Calculated properties

intermetallic ScCd3 [P63/mmc] by r2SCAN meta-GGA -> plasma energy 4.5 eV, root mean square Fermi speed 0.55 ×10⁶ m/s, coupling weighted logarithmic mean phonon energy 12 meV, coupling weighted root mean square phonon energy 15 meV, lambda times mean square phonon energy 64 meV², phonon energy below which half of lambda lies 11 meV
SrSmCuTe3 (strontium samarium copper telluride) [Cmcm] by r2SCAN+rVV10 -> mean Bader basin volume (Sr) 20.6 Å³, mean Bader basin volume (Sm) 19.3 Å³, mean Bader basin volume (Cu) 16.4 Å³, mean Bader basin volume (Te) 41.4 Å³
Hf2Zn [I4/mmm] by r2SCAN meta-GGA -> volume 19.5 Å³/atom
ordered Zn0.5Mg0.5O [Pmmn] by r2SCAN meta-GGA -> highest zone-centre vibration of the computed cell 547.5 cm⁻¹
In0.25Al0.5625Ga0.1875Sb/CdS0.125Se0.25Te0.625 heterostructure grown on MgSe0.5Te0.5(110) by HSE06 with spin–orbit coupling -> hole barrier from the first layer into the second 0.688 eV, computed first layer's gap 1.167 eV, computed second layer's gap 1.126 eV
CeUZn2Sb2O2 [P4mm] by r2SCAN meta-GGA -> plasma frequency 0.66 eV, rms Fermi velocity 2.31 ×10⁵ m/s, resistivity times mean free path 333 ×10⁻¹⁶ Ω m², lowest plasma frequency 0.23 eV, highest plasma frequency 0.80 eV, resistivity times mean free path along best axis 245 ×10⁻¹⁶ Ω m²
intermetallic La6Ag2Zn [P-3m1], (11-20) surface, film thickness 10.9 Å by r2SCAN meta-GGA -> density of states within about 0.2 eV of the Fermi level 1.141 states/eV per atom
Zr2SnPtSe8 (zirconium tin platinum selenide) [P3m1], Pt_Zr^× defect (site 1 of 2), 36-atom simulation cell by HSE06+D3(BJ) -> computed widest gap near the Fermi level 0.666 eV, computed gap between filled and empty levels 0.666 eV
CV2 [P-3m1], uniaxial strain ε = +2.4% along [11-20] by DFT (PBEsol) (remark: doubtful: a reported test of magnetic order or of stability may not show what is said of it) -> energy relative to the unstrained cell -1.640 meV/atom
ordered K0.5Li0.5NpCl4 [P-1] by r2SCAN+rVV10 -> effective density of valence states at 300 K 3.3e+20 per cm³, distance to the next valence band of its spin 0.03 eV, distance to the valence top of the other spin 2.61 eV
intermetallic Au2ZrSn [P4/mmm] by r2SCAN meta-GGA -> unscreened plasma energy of free electrons 5.07 eV, least unscreened plasma energy over polarisations 4.67 eV, lowest plasmon 12.76 eV, sunlight absorbed by an opaque piece 44 %, daylight through a 10 nm film 23 %, width of hyperbolic range 0.00 eV
Cs3LiCr2Br9 (cesium lithium chromium bromide) [P-3m1] by r2SCAN+U+rVV10 -> magnetisation 0.18 T
cubic VC by r2SCAN meta-GGA -> permittivity at 633 nm (ε1) 9.8, permittivity at 633 nm (ε2) 21
CdGa4As4Se [R3m], Se_As defect, on the 3a site, fractional coordinates 0, 0, 0.05 by HSE06 hybrid DFT -> transition level above valence band (+1/0) 1.11 eV, transition level below conduction band (+1/0) 0.00 eV
Na2RbAsF6 [Fm-3m] by G0W0+BSE -> binding energy of the lowest direct exciton 1.761 eV, energy of the lowest bright exciton 3.835 eV, onset of strong absorption (10 per μm) 3.662 eV, reflectance at 589 nm 4.770 %, refractive index at 589 nm 1.559
Li2LaCeF8 [I-4] by HSE06 hybrid DFT -> sizes of the largest moments within atomic spheres (Ce) 0.94 μB
Bi4Ni4O11 (bismuth nickel oxide) [Pnma] by r2SCAN+U -> shear modulus 54.2 GPa, Young's modulus 138 GPa
Sm2O2(CN2) [P-3m1], Mg on Sm's site, in the growth that favours it most by r2SCAN with HSE06 band edges (remark: further charges may be stable) -> formation energy with Fermi level at valence band top (charge +1) 4.02 eV, formation energy with Fermi level at valence band top (charge 0) 3.73 eV, formation energy with Fermi level at valence band top (charge -1) 4.70 eV
CrHfVO6 (chromium hafnium vanadium oxide) [P42nm] by r2SCAN+U -> energy above hull 95 meV/atom, density 6.53 g/cm³, formation energy with spin-orbit coupling -2.782 eV/atom
3C-SiC, Co_C defect by HSE06 hybrid DFT (remark: further charges may be stable) -> emission width at 300 K (electron capture at charge +2) 0.42 eV
HfNi on amorphous ZrO2 by r2SCAN meta-GGA (remark: a learned potential made the glass; this method failed a lab check: effective work function on HfO₂) -> effective work function 3.709 eV
intermetallic Pa7Tl [Fm-3m] by r2SCAN meta-GGA -> states at the Fermi level 1.65 per eV per atom
NaLa2NbO6 (sodium lanthanum niobium oxide) [R3] by DFT (PBEsol) -> static dielectric constant 20.7
Ti8GeSi7 [P-1], dilute P solute by r2SCAN meta-GGA (remark: it replaces Ge) -> heat of solution at saturation 0.41 eV, change of volume -4.6 Å³ per solute atom